According to DFT (r2SCAN), NbWB3 (Cmcm) (remark: metallic, and in good metals electrons carry most of the heat) has a Pugh's ratio B/G of 1.47, a vl of 7.62 km/s, a speed of sound (transverse waves) of 4.55 km/s, an average sound velocity of 5.03 km/s, a ΘD of 703 K and a minimal lattice thermal conductivity (k_min) of 2.0 W/mK. According to DFT (r2SCAN), ordered PbS0.5Te0.5 (I-42d) has a min. optical phonon freq. at Γ (imag. as negative) of -28.05 1/cm.